Formula, Symmetry, Method, Remark, Result
LaSbO4, "I41/a, No. 88", DFT-PBEsol, -, unit cell volume (Z = 4) 338.4 Å³; volume per atom 14.10 Å³
ZnCu2GeS2Se2, "Fmm2, No. 42", PET-OMat-S (machine-learned potential), -, unit cell volume (32 atoms) 663.0 Å³
Mo4S4Se3Te, Pm, GFN1-xTB (tight binding), doubtful: it relaxed to a cell whose proportions differ from the given one's by over 8%, volume of the unit cell 226.2 Å³; number of formula units Z 1; volume per atom 18.85 Å³
SnZn2AuSr, "I4mm, No. 107", SevenNet-l3i5 (machine-learned potential), -, cell volume V 236.7 Å³; number of atoms in the cell 10
ZnPtMg6, "I4/mmm, No. 139", DFT (r2SCAN), -, unit-cell volume 305.3 Å³; number of atoms in the cell 16; volume per atom 19.08 Å³
GdZr3N4, Pm-3m, DFT (r2SCAN), -, cell volume 102.1 Å³; number of formula units Z 1
SnPbMg2Se4, "Pmm2, No. 25", r2SCAN+rVV10, -, volume of the conventional unit cell 195.5 Å³; number of formula units Z 1; volume per atom 24.44 Å³
PtSe, "P42/mmc, No. 131", DFT (r2SCAN), -, volume of the unit cell 86.60 Å³; number of atoms in the cell 4; volume per atom 21.65 Å³
PdZr3Sb7, "Pnma, No. 62", DFT (r2SCAN), -, volume of the unit cell (44 atoms) 1034 Å³
Fe2AsO5, "C2/c, No. 15", PBE+U, -, volume of the unit cell 400.6 Å³; number of formula units Z 4
Cr6US8, R-3, DFT (r2SCAN), -, volume of the unit cell (hexagonal axes) 817.2 Å³; number of atoms in the cell 45; volume per atom 18.16 Å³
rock-salt TiN, "Fm-3m, No. 225", DFT-PBEsol, -, unit cell volume 74.33 Å³; number of atoms in the cell 8; volume per atom 9.291 Å³
TaHf5C6, "C2/m, No. 12", DFT (r2SCAN), -, cell volume (24 atoms) 293.0 Å³
NaAgF2, "R-3m, No. 166", DFT-PBEsol, -, "cell volume V (hexagonal axes, Z = 3) 159.4 Å³"
LiZn2V3O8, C2/m, r2SCAN+rVV10, -, conventional cell volume 281.7 Å³; number of formula units Z 2
tetragonal scheelite VBiO4, "I41/a, No. 88", LDA+U, -, unit-cell volume (24 atoms) 300.7 Å³; volume per atom 12.53 Å³